Computed values

Crystal  Space group  Functional  Total spin magnetic moment with spin-orbit coupling [μB per formula unit]
Pd12Te  P-1  r²SCAN  2.23
AgPt6Pd3  P-3m1  r²SCAN  0.00
AlRu5Ta4  P4/mmm  r²SCAN  0.71
W3BiTl2O12  R-3m  r²SCAN  0.71
Y2NiSn2  C2/m  r²SCAN  0.55
AuCuPd14  Amm2  r²SCAN  4.60
Fe4VHf5  P4/mmm  r²SCAN  0.17
Sn2Zn4Ba3  C2/m  r²SCAN  0.67
SnNi8La3  R3m  r²SCAN  0.50
Al2Ir2Mn2TaTi  P-4m2  r²SCAN  1.00
Ca2Bi  P4/nmm  r2SCAN+rVV10  0.97
Au2Ba6N  P2_1/c  r²SCAN  0.41
Sn2Rh3Ti2  R3m  r²SCAN  0.99
U4Sr3N9  R3  r²SCAN  0.88
Ni3Mn2WP6O24  P1  r2SCAN+U  14.00
TlBa2CuO5  P4/mmm  r²SCAN  0.40
La4Ge2Sb  I-42d  r²SCAN  0.45
Y6SbO12  R-3  r²SCAN  1.00